DFT results

monoclinic CsRbMo3Tc3Sb3Se3 [P21/m]
functional: r²SCAN+rVV10
unit-cell volume (Z = 2): 733.3 Å³
volume per atom: 26.19 Å³

Mg2PdPtH8 [C2/m]
functional: HSE12+SOC
unit-cell volume: 225.1 Å³
number of atoms in the cell: 24

triclinic PdTi5S10 [P-1]
functional: DFT-r2SCAN
unit-cell volume (Z = 1): 300.5 Å³

hieratite (K2SiF6)
functional: PBEsol+D3
unit-cell volume (Z = 4): 497.8 Å³

orthorhombic Hf2ZrTiO8 [Pmm2]
functional: PET-OMAD-S (machine-learned potential)
unit-cell volume: 159.2 Å³
number of formula units Z: 1

orthorhombic PbSnS2 [Pmn21]
functional: DFT (LDA)
unit-cell volume (8 atoms): 189.3 Å³
volume per atom: 23.67 Å³

monoclinic Cs3GeTe3 [C2/c]
functional: r²SCAN+rVV10
unit-cell volume (56 atoms): 2438 Å³

monoclinic Co2Rh4Ir3 [C2/m]
functional: DFT-r2SCAN
unit-cell volume (18 atoms): 240.8 Å³
volume per atom: 13.38 Å³

trigonal Bi4GeTe7 [P-3m1]
functional: HSE06+D3
unit-cell volume: 373.9 Å³
number of atoms in the cell: 12
volume per atom: 31.16 Å³

rhombohedral BiSb3Se3Te3 [R3m]
functional: PET-MAD-S 1.6+D3(BJ) (machine-learned potential)
unit-cell volume (hexagonal axes): 910.2 Å³
number of formula units Z: 3

trigonal Cs27Ga11Te10 [P3]
functional: DFT-r2SCAN
unit-cell volume: 2410 Å³
number of atoms in the cell: 48

tetragonal Ti5NbBi2 [P-4m2]
functional: DFT-r2SCAN
unit-cell volume: 150.6 Å³
number of atoms in the cell: 8

tetragonal La2RhPd3As4 [P-4m2]
functional: DFT-r2SCAN
unit-cell volume (Z = 1): 194.5 Å³
volume per atom: 19.45 Å³

tetragonal RbB2PO6 [I41/acd]
functional: DFT-r2SCAN
unit-cell volume (Z = 16): 1866 Å³

orthorhombic Nb4Mo11B20 [Immm]
functional: DFT-r2SCAN
unit-cell volume (70 atoms): 684.6 Å³

tetragonal Mn2Pt5Al [P4/mmm]
functional: DFT-r2SCAN
unit-cell volume: 118.0 Å³
number of atoms in the cell: 8